At the r2SCAN level, Zr3Ag2In4 in C2/m shows a ρλ figure of merit along the worst transport axis of 41.4 ×10⁻¹⁶ Ω m².
At the r2SCAN level, Ca2Ni3PtP4 in P-4m2 shows a ρλ figure of merit along the worst transport axis of 25.0 ×10⁻¹⁶ Ω m².
According to r2SCAN, WMo2 in C2/m has a ρλ figure of merit along the worst transport axis of 7.87 ×10⁻¹⁶ Ω m².
At the r2SCAN level, Sc3RhIr2Sn3 in P-62m shows a ρλ figure of merit along the worst transport axis of 26.2 ×10⁻¹⁶ Ω m².
At the r2SCAN level, Mg3HfPd4 in I4/mmm shows a ρλ figure of merit along the worst transport axis of 10.3 ×10⁻¹⁶ Ω m².
According to r2SCAN, Fe3Ir2Pt in P4/mmm has a ρλ figure of merit along the worst transport axis of 19.1 ×10⁻¹⁶ Ω m².
At the r2SCAN level, LaAgAl in C2/m shows a ρλ figure of merit along the worst transport axis of 29.3 ×10⁻¹⁶ Ω m².
According to r2SCAN, La4Cu3Ge in Pmm2 has a ρλ figure of merit along the worst transport axis of 126 ×10⁻¹⁶ Ω m².
According to r2SCAN, Ru5Al4Ge in P4/mmm has a ρλ figure of merit along the worst transport axis of 9.73 ×10⁻¹⁶ Ω m².
According to r2SCAN, Ca3PdAl3Ge2 in P-62m has a ρλ figure of merit along the worst transport axis of 29.7 ×10⁻¹⁶ Ω m².
At the r²SCAN+rVV10 level, Ho2Sb5 in P2_1/m shows a ρλ figure of merit along the worst transport axis of 170 ×10⁻¹⁶ Ω m².
According to r2SCAN, NiRhGa2 in P4/mmm has a ρλ figure of merit along the worst transport axis of 11.9 ×10⁻¹⁶ Ω m².